Simulation summary

According to DFT-r2SCAN, monoclinic Cs6Ni2O7 (C2/m) has a unit cell volume of 701.7 Å³ and a number of formula units Z of 2.
At the SCAN level, monoclinic LaLuY2O6 (Pm) shows a conventional cell volume of 139.6 Å³ and a number of formula units Z of 1.
According to DFT (LDA), tetragonal Cd2ZnS2Se (I4mm) has a unit cell volume of 225.0 Å³, a number of formula units Z of 2 and a volume per atom of 18.75 Å³.
At the DFT-r2SCAN level, orthorhombic ScCuSi (Pnma) shows a cell volume of 186.5 Å³ and a number of formula units Z of 4.
At the DFT-r2SCAN level, hexagonal RhPdSn (P6_3/mmc) shows a unit cell volume of 97.56 Å³ and a number of atoms in the cell of 6.
According to PET-OMat-S (machine-learned potential), cubic La2MnFeO6 (Fm-3m) has a conventional cell volume (Z = 4) of 484.3 Å³.
According to DFT-PBE, orthorhombic SnSi3C2Ge2 (Amm2) has a cell volume of 271.0 Å³, a number of formula units Z of 2 and a volume per atom of 16.94 Å³.
According to DFT-r2SCAN, rhombohedral TlYO2 (R-3m) has a cell volume (hexagonal axes) of 202.6 Å³ and a number of atoms in the cell of 12.